Computed values

With DFT-PBEsol, we obtain for tetragonal PbAgTeF [P4/nmm, No. 129] (under 1.5 GPa pressure) an εs of 50.3.
In experiments on Bi2SiO5 (orthorhombic, Cmc21), the static permittivity is 30. Calculations on monoclinic Bi2SiO5 [C2/c, No. 15] with DFT-r2SCAN yield an εs of 36.1.